First-principles data

Compound; Symmetry; Theory; Remark; Result
Al2MoTe4; R-3m; r²SCAN+rVV10; -; "calculated density 5.28 g cm⁻³; decomposition energy (negative if stable) 201 meV/atom; atomization energy per atom 3.61 eV atom⁻¹"
amorphous Ti59Ta33Ni8; -; r2SCAN meta-GGA; "a learned potential made the glass; some cells are partly ordered"; mass density (ρ) 9.01 g cm⁻³